First-principles data

compound; symmetry; method; averaged Li self-IFC [N/m]; averaged Ni self-IFC [N/m]; averaged O self-IFC [N/m]
Li2 Ni1 O3; C2/m; r2SCAN+U; 66; 580; 231